First-principles data

- Hf$_2$NbAl [Cmcm, orthorhombic]: GGA-PBEsol density of states within about 0.2 eV of the Fermi level 0.795 states/eV per atom, shear modulus (Hill average) 51.20 GPa, Young's modulus (Hill average) 135.7 GPa, Poisson's ratio (Hill average) 0.325, longitudinal speed of sound in a polycrystal 4.332 km/s, transverse speed of sound in a polycrystal 2.205 km/s